Computed values

crystal, symmetry, theory, result
CaMnSe2, P-3m1, r2SCAN, average Ca Bader charge 1.47 e; average Mn Bader charge 1.19 e; average Se Bader charge -1.33 e
Y3Rh2PdSn3, P-62m, r2SCAN, average Y Bader charge 1.67 e; average Rh Bader charge -1.52 e; average Pd Bader charge -1.08 e; average Sn Bader charge -0.30 e
AlCa2GaIr2, No. 72, r2SCAN, average Ca Bader charge 1.36 e; average Ir Bader charge -2.55 e; average Ga Bader charge 0.45 e; average Al Bader charge 1.93 e
Mg2PtZn, No. 119, r2SCAN, average Mg Bader charge 1.56 e; average Pt Bader charge -2.56 e; average Zn Bader charge -0.56 e
Al2CaSi2, No. 164, r2SCAN, average Ca Bader charge 1.40 e; average Al Bader charge 1.86 e; average Si Bader charge -2.56 e
CaCu2BS4, I-42m, r2SCAN, average Ca Bader charge 1.54 e; average Cu Bader charge 0.58 e; average B Bader charge 1.67 e; average S Bader charge -1.09 e
Ba2Bi3Ca4F2, No. 139, r2SCAN+rVV10, average Ba Bader charge 1.10 e; average Ca Bader charge 1.42 e; average Bi Bader charge -2.01 e; average F Bader charge -0.91 e
CrMo2V5, No. 55, r2SCAN, average V Bader charge 0.45 e; average Mo Bader charge -0.92 e; average Cr Bader charge -0.39 e
In2LaPt9, No. 166, r2SCAN, average La Bader charge 1.78 e; average Pt Bader charge -0.40 e; average In Bader charge 0.89 e
VPd6Ag, P4/mmm, r2SCAN, average V Bader charge 1.32 e; average Pd Bader charge -0.24 e; average Ag Bader charge 0.12 e
HfOScZr2, No. 123, r2SCAN, average Sc Bader charge 1.29 e; average Hf Bader charge -0.79 e; average Zr Bader charge 0.52 e; average O Bader charge -1.54 e
K2O8S2Zn, No. 14, r2SCAN, average K Bader charge 0.90 e; average Zn Bader charge 1.46 e; average S Bader charge 4.07 e; average O Bader charge -1.43 e